First-principles data

compound; space group; system; functional; V/N [Å3/atom]
trigonal HfZrSnSe6; P312, trigonal; (0001)-plane biaxial strain: -0.5%; PET-OMat-S+D3(BJ) (machine-learned potential); 24.8
orthorhombic YCoGa3; Pnma, orthorhombic; -; r2SCAN; 17.1